Computed values

Calculations on BaZnAsO in P-3m1 with r2SCAN yield a distance between the nearest zinc and oxygen atoms of 2.12 Å, a first-neighbor distance r(As–As) of 2.44 Å and a distance between the nearest barium and oxygen atoms of 2.56 Å.
Calculations on LaHgSi in I41md with PET-OMAD-S (machine-learned potential) yield a lowest zone-centre optic mode frequency (negative when imaginary) of -47.99 cm⁻¹.
With r2SCAN+SOC, we obtain for Ta2NbWRu2 in Cmmm a heat of formation of -0.3 eV atom⁻¹.
Calculations on amorphous Si0.89La0.11O1.391N0.37 with r2SCAN+rVV10 (remark: a learned potential made the glass) yield a harmonic heat capacity at 500 K of 0.806 J g⁻¹ K⁻¹ and a harmonic heat capacity at 600 K of 0.858 J g⁻¹ K⁻¹.
With r2SCAN+rVV10, we obtain for a (30-2)-oriented HgGa4As4S surface in Cm (against: water) (remark: a learned potential puts a cut that couldn't be used 0.06 J/m² lower) a surface ionization potential (semilocal DFT) of 5.28 eV and a semilocal electron affinity χ = E_vac − EC of 4.51 eV.
With HSE06, we obtain for the (110) surface of K2CuCl4·2H2O in P42/mnm (ending in half a plane of K over Cl, from the bulk band edges) a surface electron affinity χ of 3.2 eV.
Calculations on free holes in elpasolite Cs2NaBiF6 with HSE06+SOC (remark: The holes are so heavy that they may hop rather than move in bands, which the calculation assumes) yield a maximum power factor per unit relaxation time (PF/τ) at room temperature of 18 ×10¹⁰ W/(m K² s), a maximum power factor per unit relaxation time (PF/τ) at 600 K of 20 ×10¹⁰ W/(m K² s) and a maximum power factor per unit relaxation time (PF/τ) at 900 K of 19 ×10¹⁰ W/(m K² s).
Calculations on ordered Mg0.25Hg0.75S in R3m with revTPSS yield a calculated lowest direct bandgap of 0.155 eV.